Computed values

GaAl5Sb6 (Cm) / PET-MAD-S 1.6 (machine-learned potential) / cell volume (Z = 2): 706.9 Å³
ordered GeS$_{0.5}$Se$_{0.5}$ (R-3m) / DFT (PBEsol) / cell volume (hexagonal axes): 242.8 Å³ / number of atoms in the cell: 12
Ag$_2$Pd$_3$Mn (Cmmm) / DFT (r2SCAN) / cell volume (Z = 4): 375.6 Å³
TaGa (Cmmm) / DFT (PBE) / cell volume (4 atoms): 67.01 Å³